Computed values

Task: estimate the r2SCAN + spin-orbit coupling result for conduction-band electrons in Mg2AlSbO6 (R3, #146).
Answer: Seebeck coefficient at 300 K and a carrier concentration of 1e+18 cm⁻³ -383 μV/K, Seebeck coefficient at 300 K and a carrier concentration of 1e+19 cm⁻³ -194 μV/K and Seebeck coefficient at 300 K and a carrier concentration of 1e+20 cm⁻³ -60 μV/K

Task: estimate the HSE06 + spin-orbit coupling result for mobile holes (h⁺) in SrCd2Sb2 (P-3m1, #164).
Answer: Seebeck coefficient at 300 K and a carrier concentration of 1e+18 cm⁻³ 310 μV/K, Seebeck coefficient at 300 K and a carrier concentration of 1e+19 cm⁻³ 169 μV/K and Seebeck coefficient at 300 K and a carrier concentration of 1e+20 cm⁻³ 72 μV/K

Task: estimate the r2SCAN + spin-orbit coupling result for conduction-band electrons in Li4UO5 (I4/m, #87) (remark: The electrons are so heavy that they may hop rather than move in bands, which the calculation assumes).
Answer: Seebeck coefficient at 300 K and a carrier concentration of 1e+18 cm⁻³ -846 μV/K, Seebeck coefficient at 300 K and a carrier concentration of 1e+19 cm⁻³ -648 μV/K, Seebeck coefficient at 300 K and a carrier concentration of 1e+20 cm⁻³ -449 μV/K and Seebeck coefficient at 300 K and a carrier concentration of 1e+21 cm⁻³ -247 μV/K

Q: What does r2SCAN + spin-orbit coupling give for mobile holes (h⁺) in RbSc3F10 (Pmma, #51) (remark: The holes are so heavy that they may hop rather than move in bands, which the calculation assumes)?
A: The Seebeck coefficient at 300 K and a carrier concentration of 1e+18 cm⁻³ is 768 μV/K, the Seebeck coefficient at 300 K and a carrier concentration of 1e+19 cm⁻³ is 570 μV/K, the Seebeck coefficient at 300 K and a carrier concentration of 1e+20 cm⁻³ is 371 μV/K and the Seebeck coefficient at 300 K and a carrier concentration of 1e+21 cm⁻³ is 169 μV/K.

Q: What does HSE06 + spin-orbit coupling give for mobile holes (h⁺) in CaAg2Te2 (P-3m1, #164)?
A: The Seebeck coefficient at 300 K and a carrier concentration of 1e+18 cm⁻³ is 358 μV/K, the Seebeck coefficient at 300 K and a carrier concentration of 1e+19 cm⁻³ is 186 μV/K, the Seebeck coefficient at 300 K and a carrier concentration of 1e+20 cm⁻³ is 109 μV/K and the Seebeck coefficient at 300 K and a carrier concentration of 1e+21 cm⁻³ is 29 μV/K.

Task: estimate the HSE06 + spin-orbit coupling result for mobile holes (h⁺) in BaGeTeO6 (P-31c, #163).
Answer: Seebeck coefficient at 300 K and a carrier concentration of 1e+18 cm⁻³ 770 μV/K, Seebeck coefficient at 300 K and a carrier concentration of 1e+19 cm⁻³ 571 μV/K, Seebeck coefficient at 300 K and a carrier concentration of 1e+20 cm⁻³ 373 μV/K and Seebeck coefficient at 300 K and a carrier concentration of 1e+21 cm⁻³ 179 μV/K

Q: What does HSE06 + spin-orbit coupling give for conduction-band electrons in ordered Sr0.5Ca0.5P (P-62m, #189)?
A: The Seebeck coefficient at 300 K and a carrier concentration of 1e+18 cm⁻³ is -447 μV/K, the Seebeck coefficient at 300 K and a carrier concentration of 1e+19 cm⁻³ is -257 μV/K, the Seebeck coefficient at 300 K and a carrier concentration of 1e+20 cm⁻³ is -134 μV/K and the Seebeck coefficient at 300 K and a carrier concentration of 1e+21 cm⁻³ is -75 μV/K.

Q: What does r2SCAN + spin-orbit coupling give for electrons in Cd3BeTe4 (I-42m)?
A: The Seebeck coefficient at 300 K and a carrier concentration of 1e+18 cm⁻³ is -233 μV/K, the Seebeck coefficient at 300 K and a carrier concentration of 1e+19 cm⁻³ is -82 μV/K and the Seebeck coefficient at 300 K and a carrier concentration of 1e+20 cm⁻³ is -25 μV/K.

Task: estimate the r2SCAN + spin-orbit coupling result for conduction-band electrons in SrY2O4 (Fd-3m, #227).
Answer: Seebeck coefficient at 300 K and a carrier concentration of 1e+18 cm⁻³ -396 μV/K, Seebeck coefficient at 300 K and a carrier concentration of 1e+19 cm⁻³ -206 μV/K, Seebeck coefficient at 300 K and a carrier concentration of 1e+20 cm⁻³ -65 μV/K and Seebeck coefficient at 300 K and a carrier concentration of 1e+21 cm⁻³ -35 μV/K

Q: What does r2SCAN + spin-orbit coupling give for mobile holes (h⁺) in GeO2 (C2, #5) (remark: The holes are so heavy that they may hop rather than move in bands, which the calculation assumes)?
A: The Seebeck coefficient at 300 K and a carrier concentration of 1e+18 cm⁻³ is 730 μV/K, the Seebeck coefficient at 300 K and a carrier concentration of 1e+19 cm⁻³ is 532 μV/K, the Seebeck coefficient at 300 K and a carrier concentration of 1e+20 cm⁻³ is 336 μV/K and the Seebeck coefficient at 300 K and a carrier concentration of 1e+21 cm⁻³ is 160 μV/K.

Task: estimate the HSE06 + spin-orbit coupling result for conduction-band electrons in rhombohedral Al4C3.
Answer: Seebeck coefficient at 300 K and a carrier concentration of 1e+18 cm⁻³ -496 μV/K, Seebeck coefficient at 300 K and a carrier concentration of 1e+19 cm⁻³ -303 μV/K, Seebeck coefficient at 300 K and a carrier concentration of 1e+20 cm⁻³ -145 μV/K and Seebeck coefficient at 300 K and a carrier concentration of 1e+21 cm⁻³ -35 μV/K

Q: What does HSE06 + spin-orbit coupling give for conduction-band electrons in Ba3Ta2S8 (P2/m, #10)?
A: The Seebeck coefficient at 300 K and a carrier concentration of 1e+18 cm⁻³ is -404 μV/K, the Seebeck coefficient at 300 K and a carrier concentration of 1e+19 cm⁻³ is -214 μV/K, the Seebeck coefficient at 300 K and a carrier concentration of 1e+20 cm⁻³ is -74 μV/K and the Seebeck coefficient at 300 K and a carrier concentration of 1e+21 cm⁻³ is -11 μV/K.